r²SCAN gives PtAu2 (I4/mmm) a mean atoms-in-molecules (AIM) basin volume for Pt of 16.7 Å3 and a mean atoms-in-molecules (AIM) basin volume for Au of 16.7 Å3.
r²SCAN gives Ba₃In₂MoO₉ (No. 71) (at T = 300 K) a phonon thermal conductivity of 2.4 W/(m·K), a monoisotopic lattice thermal conductivity of 2.4 W/(m·K), a lattice thermal conductivity at a crystallite size of 100 nm of 2.1 W/(m·K), a lattice thermal diffusivity of 1.0 mm²/s, an isochoric heat capacity Cv of 2.38 MJ/(m³ K) and a mode-heat-capacity-weighted average anharmonic linewidth as a percentage of frequency of 4.0.
r²SCAN predicts that Y₃PdSn₃ (No. 12) has a density of states at the Fermi energy including spin-orbit interaction of 0.45 per eV per atom.
HSE06 gives LuNbSe₄ (No. 15) ((001) in-plane biaxial strain of +1%) a computed direct gap Eg,dir of 0.737 eV.
PET-MAD-S 1.6 (machine-learned potential) gives Pb₃CdSe₄ (No. 123) (uniaxially strained by -4.5% along [110], zero transverse strain) an E(ε) − E(0) of 23.48 meV atom⁻¹ and a uniaxial stress (+ tensile, − compressive) of -6.530 GPa.
r²SCAN+rVV10 predicts that SbAs (antimony arsenide) (No. 166) has an interband part of Im ε(ω) at a photon energy of 0.5 eV of 56, an interband part of Im ε(ω) at a photon energy of 0.75 eV of 45, an interband part of Im ε(ω) at a photon energy of 1 eV of 39, an interband part of Im ε(ω) at a photon energy of 1.25 eV of 38, an interband part of Im ε(ω) at a photon energy of 1.5 eV of 38 and an interband part of Im ε(ω) at a photon energy of 2 eV of 33.
r²SCAN predicts that Fe₄Ni₃ (No. 191) has an E_f of -0.01 eV atom⁻¹.
r²SCAN+rVV10 with HSE06 band edges predicts that interstitial As (Asᵢ) in ordered GaSb₀.₇₅As₀.₂₅ (No. 215) has a number of unpaired electrons in the +1 charge state of 0.00, a number of unpaired electrons in the 0 charge state of 1 and a number of unpaired electrons in the -1 charge state of 0.00.
r²SCAN gives LaCuSe₂ (No. 14) an energy above the hull (EAH) of 0.0 meV atom⁻¹, an E_coh of 4.76 eV atom⁻¹ and a ρ of 6.40 g/cm3. Experimentally, it has a density of 6.65 g/cm³ (monoclinic, X-ray).
r²SCAN gives La₂FeNiSi₄ (No. 38) a 3d orbital population per Ni atom (occupied states) of 8.9, a band center ε_3d − EF of occupied Ni states of -2.12 eV, a 3p orbital population per Si atom (occupied states) of 2.9 and a band center ε_3p − EF of occupied Si states of -3.41 eV.
r²SCAN gives A15 Mo3Sn (Pm-3n) a bulk modulus B0 of 231 GPa.
r²SCAN+rVV10 predicts that NaCu2AuCl8 (P2/m) has an energy above the hull (EAH) of 49 meV atom⁻¹, an E_coh of 2.86 eV atom⁻¹, a ρ of 3.75 g/cm3 and a formation enthalpy with spin-orbit coupling of -0.891 eV atom⁻¹.
HSE06 gives a Fe dopant on a Mg site (Fe_Mg) in a-O₀.₆Si₀.₂Ca₀.₁Mg₀.₁ (remark: this method failed its lab check; a learned potential made the glass; HSE06 spreads holes too much in silica) a standard deviation of the (+1/0) charge transition level above the VBM across sites of 0.34 eV and a standard deviation of the (0/-1) charge transition level above the VBM across sites of 0.36 eV.
r²SCAN+rVV10 predicts that RhS2O6F2 (P-1) has an energy above the hull (EAH) of 46 meV atom⁻¹, an E_coh of 4.17 eV atom⁻¹ and a ρ of 3.43 g/cm3.
r²SCAN + spin-orbit coupling gives electrons in Ca2ZnO3 (Immm) an absolute Seebeck coefficient S(T = 300 K) at doping level N = 1e+18 cm⁻³ of -370 uV/K, an absolute Seebeck coefficient S(T = 300 K) at doping level N = 1e+19 cm⁻³ of -183 uV/K and an absolute Seebeck coefficient S(T = 300 K) at doping level N = 1e+20 cm⁻³ of -54 uV/K.
r²SCAN predicts that YNi₄As₂ (No. 166) has a volume per atom of 14.2 Å^3/atom.
r²SCAN predicts that weberite Na₂CuInF₇ has a me* of 17.00 mₑ.
r²SCAN gives HfNb₃Mo₂ (No. 123) a density of states at the Fermi energy including spin-orbit interaction of 1.04 per eV per atom.
r²SCAN+rVV10 predicts that bilayer Td-MoTe2 (remark: this method failed a lab check: work of separation) has an energy per unit area required to separate the layers of 0.330 J/m^2.
r²SCAN gives SnMo₆S₈ Chevrel phase a net spin moment of 0.00 μB/atom.
r²SCAN + spin-orbit coupling gives holes in ZnInGaSe₄ (No. 82) an absolute Seebeck coefficient S(T = 900 K) at doping level N = 1e+18 cm⁻³ of 700 uV/K, an absolute Seebeck coefficient S(T = 900 K) at doping level N = 1e+19 cm⁻³ of 502 uV/K, an absolute Seebeck coefficient S(T = 900 K) at doping level N = 1e+20 cm⁻³ of 309 uV/K and an absolute Seebeck coefficient S(T = 900 K) at doping level N = 1e+21 cm⁻³ of 146 uV/K.
r²SCAN gives Mn₂Co₄AlGe (No. 166) (remark: metallic, and in good metals electrons carry most of the heat) a Pugh's ductility index (B/G) of 1.76, a speed of sound (longitudinal) of 6.65 km/s, a shear wave velocity of 3.78 km/s, an average sound velocity of 4.20 km/s, a TD of 556 K and a minimum lattice thermal conductivity of 1.6 W/(m·K).
mBEEF predicts that Mo₂CrRuN₄ (No. 164) has an average DOS within approximately ±0.4 eV of the Fermi level of 0.660 states/eV per atom.
r²SCAN gives Ca3Ni2Rh2As4 (P-3m1) a volume per atom of 19.3 Å^3/atom.